First-principles data

DFT (r2SCAN) run on rhombohedral Au2Sb3 in R-3m, No. 166, antimony-121 Mössbauer spectra finished: mean isomer shift δ with respect to InSb = -2.05 mm/s
DFT (r2SCAN) run on orthorhombic Rh2SnGe in Pmmn, No. 59, tin-119 Mössbauer spectra finished: isomer shift at Sn nuclei (CaSnO3 or SnO2 standard) = 1.78 mm/s, Mössbauer quadrupole splitting of tin = 0.94 mm/s, EFG Vzz (Sn) = -9.94 ×10²¹ V/m², quadrupole asymmetry parameter for tin = 0.97
hybrid DFT (HSE06) run on tetragonal Dy2CdGe2 in P4/mbm, No. 127, p-type conduction finished: absolute Seebeck coefficient S(T = 900 K) at doping level N = 1e+18 cm⁻³ = 4 uV/K, absolute Seebeck coefficient S(T = 900 K) at doping level N = 1e+19 cm⁻³ = 4 uV/K, absolute Seebeck coefficient S(T = 900 K) at doping level N = 1e+20 cm⁻³ = 4 uV/K, absolute Seebeck coefficient S(T = 900 K) at doping level N = 1e+21 cm⁻³ = 6 uV/K
DFT (r2SCAN) run on SrCu12 in I4/mmm finished: Sr-4d N(EF) per eV per Sr atom = 0.37, Cu-3d N(EF) per eV per Cu atom = 0.085
r2SCAN with HSE06 band edges run on chalcopyrite InGaP2 in I-42d, P on In's site, in the growth that favours it most finished: formation energy at the VBM for charge state +2 = 0.19 eV, formation energy at the VBM for charge state +1 = 0.94 eV, formation energy at the VBM for charge state 0 = 2.04 eV, formation energy at the VBM for charge state -1 = 3.70 eV, formation energy at the VBM for charge state -2 = 5.76 eV
HSEsol run on orthorhombic CuBiS2 in Fdd2, No. 43, (1 0 0) facet, 7.6 Å film finished: surface ionization energy = 5.04 eV
DFT (r2SCAN) run on monoclinic GaSiBO5 in C2/c, No. 15 finished: density = 3.37 g/cm³, decomposition energy ΔEd (compound minus competing phases) = 97 meV atom⁻¹, cohesive energy (E_coh) = 5.99 eV per atom
DFT (r2SCAN) run on tetragonal Zn2SiAs5 in I-42m, No. 121 finished: total magnetic moment per atom = 0.00 μB/atom
r2SCAN with HSE06 band edges run on β-Y2Si2O7 in C2/m, No. 12, substitutional F impurity at the O site (FO), site 4i at 0.38 0 0.71 finished: no-phonon line energy for hole trapping by the defect in charge state -1 = 4.94 eV, relaxation energy for hole capture in charge state -1 = 1.30 eV, average phonon energy for hole capture in charge state -1 = 73 meV, lower bound on the HR factor for hole capture at charge -1 = 17.8, classical energy barrier for hole capture by multiphonon emission at charge -1 = 2.55 eV, free-to-bound emission peak (radiative hole capture, initial q = -1) = 3.64 eV
DFT (r2SCAN) run on orthorhombic Ga4CO4 in Cmc2_1, No. 36 finished: root-mean-square displacement of gallium atoms along a at 298 K = 0.066 angstrom, root-mean-square displacement of gallium atoms along b at 298 K = 0.074 angstrom, root-mean-square displacement of gallium along the c axis at 298 K = 0.071 angstrom, root-mean-square displacement of carbon atoms along a at 298 K = 0.067 angstrom, root-mean-square displacement of carbon atoms along b at 298 K = 0.076 angstrom, root-mean-square displacement of carbon along the c axis at 298 K = 0.070 angstrom
DFT (r2SCAN) run on cubic Co5O8 in F-43m, No. 216, (1 0 0) facet finished: surface formation energy = 0.93 J/m²
DFT (r2SCAN) run on orthorhombic MgIrB4 in Pbam, No. 55 finished: nearest-neighbour B–B distance = 1.68 angstrom, dNN(Ir–B) = 2.18 angstrom, dNN(Mg–B) = 2.55 angstrom
DFT (r2SCAN) run on orthorhombic La2CoCuGe4 in Amm2, No. 38 finished: C11 = 146 GPa, C12 = 66.4 GPa, C13 = 69.0 GPa, C22 = 133 GPa, C23 = 54.3 GPa, C33 = 160 GPa
r2SCAN+SOC run on orthorhombic Li5ReN4 in Pmmn, No. 59, p-type conduction finished: absolute Seebeck coefficient S(T = 600 K) at doping level N = 1e+18 cm⁻³ = 781 uV/K, absolute Seebeck coefficient S(T = 600 K) at doping level N = 1e+19 cm⁻³ = 582 uV/K, absolute Seebeck coefficient S(T = 600 K) at doping level N = 1e+20 cm⁻³ = 385 uV/K, absolute Seebeck coefficient S(T = 600 K) at doping level N = 1e+21 cm⁻³ = 195 uV/K
DFT (r2SCAN) run on TiMnRuSb in F-43m finished: band gap pressure coefficient = -5.3 meV/GPa, calculated band-gap deformation potential dE_g/d ln V = 1.15 eV, calculated rate of change of the minimum vertical gap with the natural logarithm of volume = -0.55 eV, modulus of hydrostatic compression = 218 GPa
r2SCAN0 run on monoclinic NbS2Cl2 in C2/m, No. 12, on the r2SCAN+rVV10 structure finished: calculated energy band gap = 3.32 eV [measured: band gap = 1.89 eV (single crystal, 298 K, indirect, optical absorption)]